DFT results

According to r2SCAN+rVV10 with HSE06 band edges, Mg on In's site in In2Se2S (space group C2/m) (site 4i at 0.34 0 -0.0, in the growth that favours it most) (remark: further charges may be stable; The perfect crystal gains by a distortion that a defect or a carrier set off in another calculation, so it is probably unstable at 0 K, and these numbers are for the undistorted form) has a formation energy (E$_{F}$ = E$_{g}$/2) of 0.75 eV.

At the r2SCAN+rVV10 with HSE06 band edges level, Ge on the P site in ordered Sr$_{0.5}$Ca$_{0.5}$P (space group P$\bar{6}$2m, No. 189) (Wyckoff 2e, fractional coordinates (0, 0, 0.19), defect formation energy minimized over allowed chemical potentials) shows a formation energy (E$_{F}$ = E$_{g}$/2) of 1.38 eV.

At the r2SCAN+rVV10 with HSE06 band edges level, the Te vacancy in BiSiTe$_{3}$ (space group P$\bar{3}$1m, No. 162) (in the growth regime where the defect forms most readily) (remark: further charges may be stable) shows a formation energy (E$_{F}$ = E$_{g}$/2) of 1.60 eV.

At the r2SCAN with HSE06 band edges level, Sc on Mg's site in Li2MgBr4 (space group Cmmm) (in the growth that favours it most) shows a formation energy (E$_{F}$ = E$_{g}$/2) of -0.74 eV.